DFT results

When NiCu6 intermetallic in C2/m (under uniaxial strain of +1.5% in the [010] direction, other dimensions fixed) is calculated with r2SCAN+rVV10, the density of states within about 0.2 eV of the Fermi level is 0.413 states/eV per atom, the energy relative to the unstrained cell is 2.119 meV/atom and the uniaxial stress, positive in tension is 3.928 GPa.

When V2Fe intermetallic in P-3m1 is calculated with PBEsol, the elastic constant C33 is 347.3 GPa, the elastic constant C44 is 134.2 GPa, the Poisson's ratio (Hill average) is 0.313, the longitudinal speed of sound in a polycrystal is 7.143 km/s, the transverse speed of sound in a polycrystal is 3.727 km/s and the elastic Debye temperature is 546.9 K.

When P-3m1 Ag2F(01-11) on I41/amd HfSiO4(100) is calculated with r2SCAN+rVV10 (remark: this method failed a lab check: work of separation), the work of separation is 1.08 J/m².

We ran r2SCAN+U on manganese gallium oxide (MnGa4O8) in C2/m (300 K) and found that its lattice thermal conductivity is 18 W/(m K), its isotopically pure lattice thermal conductivity is 18 W/(m K), its lattice thermal conductivity in 100 nm grains is 9.9 W/(m K), its lattice thermal diffusivity is 6.4 mm²/s, its isochoric heat capacity is 2.76 MJ/(m³ K) and its heat capacity weighted anharmonic linewidth percent of frequency is 1.2.

We ran r2SCAN+rVV10 on PaSc intermetallic in P4/mmm (remark: the magnetic order is undecided) and found that its net moment is 0.00 μB/atom.

When a disordered solid solution of Zn0.875Mg0.125GeO3 in R-3 is calculated with r2SCAN, the volume is 9.8 Å³/atom.

We ran r2SCAN+rVV10 on cesium mercury americium selenide (CsHgAmSe3) in Cmcm and found that its calculated whole band gap of the insulating spin is 1.96 eV.

When magnesium indium chromium sulfide (Mg2InCr3S8) in R-3m is calculated with r2SCAN, the largest spin moment within a sphere is 2.79 μB.

When Au1 I1 Te1 in P21/c is calculated with r2SCAN0, the calculated band gap is 2.29 eV. Measurements on it find an optical gap of 0.9 eV (approximate value, spectral reflectance).

When silver niobium oxide (AgNbO3) in R3c is calculated with HSE06, the calculated band gap is 3.49 eV. In experiments on AgNbO3 (perovskite), the band gap is 2.7 eV (approximate value).

When NbVCP in P63mc is calculated with r2SCAN, the nearest neighbours (V–C) is 2.10 Å, the nearest neighbours (Nb–C) is 2.21 Å and the nearest neighbours (V–P) is 2.44 Å.

We ran r2SCAN on thallium rhenium fluoride (Tl2ReF7) in C2/c and found that its electrons per atom (filled shells, Tl 6s) is 1.9, its band centre from the valence band top (filled shells, Tl 6s) is -3.31 eV, its electrons per atom (filled shells, Tl 6p) is 0.4, its band centre from the valence band top (filled shells, Tl 6p) is -4.89 eV, its electrons per atom (filled shells, Re 5d) is 4.0 and its band centre from the valence band top (filled shells, Re 5d) is -4.90 eV.

We ran PET-MAD-S 1.6 (machine-learned potential) on rubidium yttrium chloride (Rb3YCl6) in R-3 and found that its lowest optical phonon at the zone centre (negative if imaginary) is 48.76 cm⁻¹.

When MoVS3Te in P3m1 is calculated with LDA, the energy of formation is -0.98 eV/atom.

We ran r2SCAN+rVV10 on a TaB2 (0001)/CuBr (110) stack (remark: this method failed a lab check: work of separation) and found that its work of separation is 2.34 J/m².

When PdPt3Ga4 intermetallic in R3 is calculated with r2SCAN, the bulk modulus is 178 GPa.